Calculated properties

| crystal | space group | theory | result |
|---|---|---|---|
| δ-WC | - | DFT-PBE | unit cell volume (2 atoms) 20.89 Å³; volume per atom 10.45 Å³ |
| Ca2BiVO6 | Cmc21 | r2SCAN+rVV10 | unit cell volume (Z = 4) 577.2 Å³ |